Calculated properties

At the r²SCAN+SOC level, BeHg3TeS3 in R3m (remark: doubtful) shows a directionally averaged hole effective mass (harmonic mean) of 0.289 m0.
At the r²SCAN+rVV10 level, Immm CsO(010) on I41/amd TbVO4(100) shows a work of separation of 0.723 J/m2, a d_min (film–substrate) of 2.15 Å and an interface dipole (ID) of -2.05 eV.
According to r2SCAN, Zr2Pd9Sn in P4/mmm has a CIELAB lightness L* of 83, an a* of -3, a b* coordinate in CIELAB colour space of -2 and a C* of 4.
According to r²SCAN+rVV10, LaIn2GaI6 in R3 has a d_NN(La–I) of 3.15 Å, a d_NN(Ga–I) of 3.21 Å and a d_NN(In–I) of 3.45 Å.
At the HSE06 level, Ca4BiTe2Br in I4/mmm shows a theoretical direct band gap of 1.821 eV.
At the r2SCAN level, EuAgAs in P63/mmc shows a Eu 5d PDOS at E_F (states/eV/Eu atom) of 0.089, a Eu 4f PDOS at E_F (states/eV/Eu atom) of 0.16, an Ag 4d PDOS at E_F (states/eV/Ag atom) of 0.011, an As 4s PDOS at E_F (states/eV/As atom) of 0.004 and an As 4p PDOS at E_F (states/eV/As atom) of 0.035.
At the r²SCAN+rVV10 with HSE06 band edges level, the H_i defect in ordered Mg0.5Hg0.5Te in I-42d (in the growth that favours it most) shows a defect formation energy at the valence band maximum (q = +1) of 0.84 eV and a defect formation energy at the valence band maximum (q = -1) of 3.02 eV.
At the r2SCAN level, ZrSi3C4 in P-4m2 shows a theoretical band gap of 0.80 eV.
According to r²SCAN+rVV10, MoTe2 in P21/m has a Mo 4d orbital occupancy per atom of 5.4, a centroid of the occupied Mo 4d PDOS (E_F = 0) of -2.66 eV, a Te 5s orbital occupancy per atom of 1.8, a centroid of the occupied Te 5s PDOS (E_F = 0) of -11.51 eV, a Te 5p orbital occupancy per atom of 4.1 and a centroid of the occupied Te 5p PDOS (E_F = 0) of -3.22 eV.
According to HSE06, Cs3Ba2CeO6 in C2/m has a magnitude of the largest O magnetic moment within atomic spheres of 0.23 μ_B.
At the r2SCAN level, CsTcF6 in R-3m shows a Tc NQCC (absolute value) of 60.3 MHz, a highest Tc NQR frequency of 9.99 MHz, a principal component of the electric field gradient at the fluorine site of 9.81 ×10²¹ V/m² and an EFG asymmetry parameter η at the F site of 0.60.
According to LDA+U, C8H24N6NiO4 in P-1 (remark: doubtful) has a directionally averaged hole effective mass (harmonic mean) of 3.017 m0.